Q: What does r2SCAN+rVV10 give for C32H37BrO5 (space group P1)?
A: The volume is 8.9 Å³ per atom.

Q: What does r2SCAN give for Fe3 Sb8 Zn1 (space group P2/m)?
A: The net spin moment (with spin-orbit coupling) is 0.70 μB per formula unit.

Task: estimate the r2SCAN result for Mn1 Ni2 Rh1 (space group I-4m2).
Answer: plasma frequency 3.50 eV, rms Fermi velocity 2.36 ×10⁵ m/s, resistivity times mean free path 10.6 ×10⁻¹⁶ Ω m², lowest plasma frequency 3.26 eV, highest plasma frequency 3.61 eV and resistivity times mean free path along best axis 10.2 ×10⁻¹⁶ Ω m²

Task: estimate the PET-OMAD-S (machine-learned potential) result for diplatinum silicide (space group Fm-3m).
Answer: bulk modulus 222 GPa